Within HSE, Co₃PtGe₄ (space group C2/m, no. 12) (with the lattice vectors of Co₃NiGe₄) is found to have an electronic density of states near the Fermi level (within about 0.2 eV) of 0.229 states/eV per atom.

Within r²SCAN, Ta₃W₂ (space group I4/mmm, no. 139) is found to have an electronic density of states near the Fermi level (within about 0.2 eV) of 0.851 states/eV per atom, a G_VRH of 59.79 GPa, a Hill-averaged Young's modulus of 165.7 GPa, a c11 of 347.1 GPa, a c12 of 180.4 GPa and a c13 of 194.8 GPa. Experiment gives Ta0.6W0.4 (alloy, Im-3m) a Young's modulus of 290 GPa (polycrystal, powder metallurgy, read from smoothed curve).

Within optB86b-vdW+U, ordered EuGa₀.₅Al₀.₅ (space group R3m, no. 160) is found to have an electronic density of states near the Fermi level (within about 0.2 eV) of 0.658 states/eV per atom, a Fermi velocity averaged over the Fermi surface of 2.769 10⁵ m/s, a spin polarisation near the Fermi level of 6.93 % and a largest local spin magnetic moment μ_spin of 6.851 μB.

Within GGA-PBEsol, AgSb (space group P2₁/m, no. 11) is found to have an electronic density of states near the Fermi level (within about 0.2 eV) of 0.383 states/eV per atom, a Fermi velocity averaged over the Fermi surface of 9.765 10⁵ m/s, a direction-averaged Drude plasma frequency of 7.616 eV and a directionally averaged resistivity–mean free path product of 9.516 10⁻¹⁶ Ω m².

Within r2SCAN+SOC, W₅Ag₂ (space group C2/m, no. 12) is found to have an electronic density of states near the Fermi level (within about 0.2 eV) of 0.471 states/eV per atom.

C15 ZrCo2 (space group Fd-3m) was studied in LDA, where its electronic density of states near the Fermi level (within about 0.2 eV) equals 1.261 states/eV per atom.

Within rSCAN, Mg₂ZrN₂ (space group P3̄m1, no. 164) (-3% uniaxial strain parallel to [0001]) is found to have an electronic density of states near the Fermi level (within about 0.2 eV) of 0.229 states/eV per atom, a strain energy E_s of 8.956 meV/atom and a uniaxial stress (tension positive) of -7.106 GPa.

Ni3AgIn4 (space group Im-3m) (+2.25% shear strain between [001] and [110]) was studied in r²SCAN, where its electronic density of states near the Fermi level (within about 0.2 eV) equals 0.361 states/eV per atom, its strain energy E_s equals 1.182 meV/atom and its τ_shear equals 1.136 GPa.

WRh2Al (space group P4/mmm) (+1% biaxial strain in the (100) plane) was studied in SCAN, where its electronic density of states near the Fermi level (within about 0.2 eV) equals 0.254 states/eV per atom, its Fermi velocity averaged over the Fermi surface equals 7.140 10⁵ m/s and its half-trace of the in-plane stress tensor (compression negative) equals 5.280 GPa.

ScHfSnN (space group P3̄m1, no. 164) was studied in HSE, where its electronic density of states near the Fermi level (within about 0.2 eV) equals 0.261 states/eV per atom.

CoVS₃ (space group P2₁/m, no. 11) was studied in HSE, where its electronic density of states near the Fermi level (within about 0.2 eV) equals 0.218 states/eV per atom.

Rh₃PtGa₂ (space group P2/m, no. 10) (biaxially strained by +1% in the (001) plane) was studied in TM, where its electronic density of states near the Fermi level (within about 0.2 eV) equals 0.707 states/eV per atom.

Ba₂Ag₃Se₂P₂ (space group I4/mmm, no. 139) was studied in vdW-DF-cx, where its electronic density of states near the Fermi level (within about 0.2 eV) equals 0.273 states/eV per atom.

YHfNi (space group P4/nmm) was studied in LDA (VWN), where its electronic density of states near the Fermi level (within about 0.2 eV) equals 0.963 states/eV per atom.

ordered Ta₀.₅Nb₀.₅VN₂ (space group Pmm2, no. 25) was studied in LDA, where its electronic density of states near the Fermi level (within about 0.2 eV) equals 0.144 states/eV per atom.

Within mBEEF, 1T-NbSe2 (space group P-3m1) (-2.4% uniaxial strain along [11-20]) is found to have an electronic density of states near the Fermi level (within about 0.2 eV) of 0.552 states/eV per atom and a Fermi velocity averaged over the Fermi surface of 4.844 10⁵ m/s.